Computed values

| compound | symmetry | system | functional | result | experiment |
|---|---|---|---|---|---|
| ScNi3 | R-3m | - | r2SCAN meta-GGA | E_hull 0.0 meV atom⁻¹; energy of cohesion 4.90 eV atom⁻¹; DOS(E_F) 0.81 per eV per atom; bare Sommerfeld coefficient 7.64 mJ/(mol K²); theoretical density 7.12 g cm⁻³ | - |
| orthorhombic Ti12Zn3Sb | Pmmm | - | r2SCAN meta-GGA | E_hull 19 meV atom⁻¹; energy of cohesion 4.14 eV atom⁻¹; DOS(E_F) 0.73 per eV per atom; bare Sommerfeld coefficient 27.5 mJ/(mol K²); theoretical density 5.61 g cm⁻³; E_form (SOC) -0.194 eV atom⁻¹ | - |
| orthorhombic Na3Ca2BiO6 | Fddd | - | r2SCAN meta-GGA | lattice vibrational entropy at 50 K 13 J/(mol K); lattice vibrational entropy at 100 K 59 J/(mol K); lattice vibrational entropy at 200 K 169 J/(mol K); lattice vibrational entropy at 298 K 262 J/(mol K); lattice vibrational entropy at 600 K 451 J/(mol K); lattice vibrational entropy at 1000 K 600 J/(mol K) | - |
| monoclinic HfMo2PtS8 | C2/m | - | PBEsol+DMFT | Sommerfeld coefficient γ 19.27 mJ/(mol K²) | - |
| rhombohedral Ba2CaC6O6N6 | R-3 | - | r2SCAN meta-GGA | lattice vibrational entropy at 50 K 32 J/(mol K); lattice vibrational entropy at 100 K 101 J/(mol K); lattice vibrational entropy at 200 K 227 J/(mol K); lattice vibrational entropy at 298 K 330 J/(mol K); lattice vibrational entropy at 600 K 575 J/(mol K); lattice vibrational entropy at 1000 K 802 J/(mol K) | - |
| monoclinic AgSn2Sb3 | Cc | - | r2SCAN+rVV10, harmonic | first phonon band gap edge ratio from r2SCAN (upper/lower, 1 when there is no gap) 1; r2SCAN-calculated energy of zero-point motion 21.2 meV atom⁻¹; r2SCAN phonon entropy S_ph(298 K) 268.8 J/(mol K) | - |
| monoclinic WTiSiGe3 | C2 | - | PBEsol+DMFT | Sommerfeld coefficient γ 5.304 mJ/(mol K²) | - |
| ScCoAl4 | Pmma | - | r2SCAN meta-GGA | E_hull 66 meV atom⁻¹; energy of cohesion 4.31 eV atom⁻¹; DOS(E_F) 0.33 per eV per atom; bare Sommerfeld coefficient 4.68 mJ/(mol K²); theoretical density 3.70 g cm⁻³ | - |
| Sr3Mn2GaO9 | P-3m1 | - | r2SCAN+U | E_hull 51 meV atom⁻¹; DOS(E_F) 0.21 per eV per atom; bare Sommerfeld coefficient 7.5 mJ/(mol K²); theoretical density 5.75 g cm⁻³ | - |
| β-manganese(IV) oxide (MnO2) | P42/mnm | - | r2SCAN+U, quasi-harmonic to first order, at constant pressure, with the electrons' part, if any | isobaric heat capacity Cp at 300 K from r2SCAN with a Hubbard U correction 51.9 J/(mol K) | heat capacity = 54.14 J/(mol K) (pyrolusite, 298 K) |
| hexagonal Ti2AlN | P63/mmc | (0001) in-plane biaxial strain of +1% | PBEsol+DMFT | Sommerfeld coefficient γ 5.428 mJ/(mol K²) | unstrained Ti2AlN (MAX phase, P63/mmc): Sommerfeld coefficient = 5.92 mJ/(mol K²) (low-temperature heat capacity) |
| cubic dititanium carbide (Ti2C) | - | - | r2SCAN, harmonic, at constant volume | C_V(298 K) from r2SCAN harmonic phonons 56.1 J/(mol K) | - |